When Pt₈Co (space group I4/mmm) (ε_biax = +1.5% in the (001) plane, all other strains zero) is calculated with HSE03, the mean density of states in a window of roughly ±0.2 eV centred on EF is 0.677 states/eV per atom, the spin polarization P close to the Fermi level is -4.49 %, the maximum local spin moment is 2.542 μ_B, the E_strain is 10.30 meV/atom and the direction-averaged in-plane stress σip (positive for tension) is 7.161 GPa.

We ran OFR2 on WVCN (space group Pmn2₁) and found that its mean density of states in a window of roughly ±0.2 eV centred on EF is 0.134 states/eV per atom.

We ran SCAN on Cu₄ScIn (space group F4̄3m) and found that its mean density of states in a window of roughly ±0.2 eV centred on EF is 0.093 states/eV per atom.

We ran HSE on InAg₅Sr (space group I4̄m2) and found that its mean density of states in a window of roughly ±0.2 eV centred on EF is 0.291 states/eV per atom.

We ran LDA on In₅NSb₄ (space group R3m) and found that its mean density of states in a window of roughly ±0.2 eV centred on EF is 0.174 states/eV per atom.

We ran GGA-PBEsol on the (001) surface of MoRu6Al5 (space group Immm) (6.3 Å film) and found that its mean density of states in a window of roughly ±0.2 eV centred on EF is 0.807 states/eV per atom.

When BaAu2 (space group P6/mmm) (on the lattice of BaCu2) is calculated with GGA-PBEsol, the mean density of states in a window of roughly ±0.2 eV centred on EF is 0.457 states/eV per atom and the avg. Fermi velocity vF is 5.893 10⁵ m/s.

We ran OFR2 on MgSn2Sb2 (space group R-3m) (on the lattice of MgSn2As2) and found that its mean density of states in a window of roughly ±0.2 eV centred on EF is 0.267 states/eV per atom.

We ran LDA (VWN) on RuK₂O₂F (space group P3̄m1) and found that its mean density of states in a window of roughly ±0.2 eV centred on EF is 0.694 states/eV per atom, its spin polarization P close to the Fermi level is -29.08 % and its maximum local spin moment is 0.372 μ_B.

When ScCrW4 (space group Cm) is calculated with r²SCAN, the mean density of states in a window of roughly ±0.2 eV centred on EF is 0.685 states/eV per atom.

We ran HSE on the (100) surface of AgCuZn2 (space group I-4m2) (9.3 Å film) (remark: doubtful) and found that its mean density of states in a window of roughly ±0.2 eV centred on EF is 0.275 states/eV per atom.

We ran HSE12s+SOC on the (112̄0) surface plane of InPdPtLa (space group R3m) (6.9-Å-thick slab) and found that its mean density of states in a window of roughly ±0.2 eV centred on EF is 0.552 states/eV per atom.

We ran PBEsol+SOC on the (100) surface plane of Fe₂USi₂ (space group I4/mmm) (3.9-Å-thick slab) and found that its mean density of states in a window of roughly ±0.2 eV centred on EF is 0.885 states/eV per atom and its maximum local spin moment is 0.000 μ_B.

We ran r2SCAN+D3(BJ) on VSTe (space group P3m1) (lattice parameters set to SnSTe values) and found that its mean density of states in a window of roughly ±0.2 eV centred on EF is 0.816 states/eV per atom, its spin polarization P close to the Fermi level is 65.69 % and its maximum local spin moment is 1.729 μ_B.

When the (010) surface plane of Ga₂PdY (space group Cmcm) (10.0-Å-thick slab) is calculated with vdW-DF2, the mean density of states in a window of roughly ±0.2 eV centred on EF is 0.529 states/eV per atom.

We ran GGA-PBEsol on Ba2CoZnN (space group P4/mmm) and found that its mean density of states in a window of roughly ±0.2 eV centred on EF is 0.522 states/eV per atom, its Hill-averaged shear modulus GH is 30.30 GPa, its polycrystalline Young's modulus (Hill) is 77.89 GPa, its elastic stiffness constant C11 is 104.0 GPa, its elastic stiffness constant C12 is 22.22 GPa and its elastic stiffness constant C13 is 21.23 GPa.

When ZrPd2Cu (space group I4/mmm) is calculated with LDA, the mean density of states in a window of roughly ±0.2 eV centred on EF is 0.373 states/eV per atom and the avg. Fermi velocity vF is 5.356 10⁵ m/s.

When SnPt₂TiCa (space group I4̄m2) is calculated with r2SCAN+SOC, the mean density of states in a window of roughly ±0.2 eV centred on EF is 0.692 states/eV per atom.

We ran mBEEF on hafnium ditelluride (HfTe₂) (space group P6₃mc) ((0001) biaxial strain, ε = +0.8%) and found that its mean density of states in a window of roughly ±0.2 eV centred on EF is 0.181 states/eV per atom.

We ran WC on C54 TiGe2 (space group Fddd) and found that its mean density of states in a window of roughly ±0.2 eV centred on EF is 0.368 states/eV per atom.

We ran r2SCAN-L on Co₄LuY₃ (space group Cm) (external pressure of 7.5 GPa) and found that its mean density of states in a window of roughly ±0.2 eV centred on EF is 0.850 states/eV per atom.

We ran optB88-vdW on a thin (100)-oriented layer of AuGeTe₄ (about 10 Å thick, orientation given in the ordered crystal's axes, with sulfur in place of the outermost tellurium) (remark: doubtful) and found that its mean density of states in a window of roughly ±0.2 eV centred on EF is 0.436 states/eV per atom.

We ran OFR2 on Zn₄RuY (space group F4̄3m) and found that its mean density of states in a window of roughly ±0.2 eV centred on EF is 0.587 states/eV per atom.

When FePt5 (space group Cmmm) is calculated with GGA-PBEsol, the mean density of states in a window of roughly ±0.2 eV centred on EF is 0.983 states/eV per atom, the spin polarization P close to the Fermi level is -16.85 %, the Hill-averaged shear modulus GH is 95.00 GPa, the polycrystalline Young's modulus (Hill) is 254.9 GPa, the maximum local spin moment is 3.267 μ_B and the Poisson's ratio (Hill) is 0.341.